First-principles data

RbSbTe₂ in I4̄m2 by r2SCAN+rVV10 → conventional cell volume 1212 Å³, number of atoms in the cell 32, volume per atom 37.87 Å³
aurous iodide (AuI) in I4₁/amd by r2SCAN+D4 → conventional cell volume 563.2 Å³, number of formula units Z 8, volume per atom 35.20 Å³
CaMn2NAs in Cmcm by r2SCAN meta-GGA (remark: not the ground state; doubtful: it relaxed to a cell whose proportions differ from the given one's by over 8%) → conventional cell volume 306.1 Å³, number of formula units Z 4, volume per atom 15.30 Å³
SnGe2Si in I-42d by r2SCAN meta-GGA → conventional cell volume 394.4 Å³, number of formula units Z 4, volume per atom 24.65 Å³
MgZr2Rh in P4mm by WC → conventional cell volume (Z = 1) 76.94 Å³
Si₃Ge in P4̄m2 by GFN1-xTB (tight binding) → conventional cell volume 90.24 Å³, number of formula units Z 1
Ba2Rh2Si3Ge3 in C2 by MACE-MPA-0 (machine-learned potential) → conventional cell volume 418.0 Å³, number of formula units Z 2
SnZn₃Ir₂ in Cmcm by r2SCAN meta-GGA → conventional cell volume (Z = 4) 425.8 Å³, volume per atom 17.74 Å³
Al₃PAs₂ in I4̄m2 by r2SCAN meta-GGA → conventional cell volume (12 atoms) 264.5 Å³, volume per atom 22.04 Å³
RhMgDy₄ in F4̄3m by r2SCAN meta-GGA → conventional cell volume 2549 Å³, number of formula units Z 16
beta-Li3PO4 in Pmn21 by GGA-PBE → conventional cell volume 158.8 Å³, number of formula units Z 2
Al₃Rh₅ in Cmmm by GGA-PBEsol → conventional cell volume (Z = 2) 214.4 Å³
TiNbSr₂O₆ in I4/m by GGA-PBEsol → conventional cell volume (20 atoms) 246.8 Å³, volume per atom 12.34 Å³
Mg₅SrSi₃ in Cmcm by r2SCAN meta-GGA → conventional cell volume (Z = 4) 814.7 Å³, volume per atom 22.63 Å³
Mo₃B₄ in Immm by r2SCAN-L → conventional cell volume 135.5 Å³, number of atoms in the cell 14, volume per atom 9.679 Å³
CoPd in P4/mmm by EAM (force field) → conventional cell volume (2 atoms) 26.35 Å³, volume per atom 13.18 Å³
V₂SiO₄ in Fd3̄m by HSE06 hybrid DFT → conventional cell volume 555.0 Å³, number of formula units Z 8
cinnabar HgTe in P3121 by GGA-PBEsol (remark: doubtful) → conventional cell volume (6 atoms) 179.7 Å³, volume per atom 29.96 Å³
Cu₂PtNi₄Sr₄Na in P3̄m1 by r2SCAN+rVV10 → conventional cell volume 298.3 Å³, number of atoms in the cell 12
TiHfSi₄ in Amm2 by GGA-PBEsol → conventional cell volume 179.1 Å³, number of formula units Z 2, volume per atom 14.92 Å³
Hg5In5As6Se4 in C2 by GGA-PBE → conventional cell volume 1203 Å³, number of formula units Z 2, volume per atom 30.08 Å³
TiCoSi in P4/nmm by r2SCAN meta-GGA → conventional cell volume (Z = 2) 78.79 Å³
Nb₂CSe₂ in P6₃mc by r2SCAN+rVV10 → conventional cell volume 173.3 Å³, number of formula units Z 2
VMnF₆ in R3̄ by r2SCAN+U → conventional cell volume (hexagonal axes, Z = 3) 315.8 Å³